[CHGNet 0.3.0+D3(BJ) (machine-learned potential)] orthorhombic Ga4P3As (space group Amm2, No. 38): unit cell volume = 330.7 Å³, number of formula units Z = 2, volume per atom = 20.67 Å³
[SevenNet-l3i5+D3(BJ) (machine-learned potential)] triclinic Sb2SnTeSe4 (space group P1, No. 1): unit cell volume = 253.5 Å³, number of formula units Z = 1
[PET-OMAD-S (machine-learned potential)] tetragonal Sr4As2O (space group I4/mmm, No. 139): unit cell volume = 373.8 Å³, number of formula units Z = 2
[r2SCAN meta-GGA] hexagonal Sc6RuSe2 (space group P-62m, No. 189): unit cell volume = 181.0 Å³, number of formula units Z = 1
[PET-MAD-S 1.6 (machine-learned potential)] orthorhombic SbGaPAs (space group Pmm2, No. 25): unit cell volume = 105.4 Å³, number of atoms in the cell = 4
[r2SCAN+rVV10] CsCl-type HfRu: unit cell volume (Z = 1) = 33.40 Å³
[r2SCAN meta-GGA] Ru5Si (space group Cmmm): unit cell volume = 161.1 Å³, number of formula units Z = 2, volume per atom = 13.42 Å³
[DFT (PBEsol)] InGa3Al2P6 (space group P3m1): unit cell volume = 252.6 Å³, number of formula units Z = 1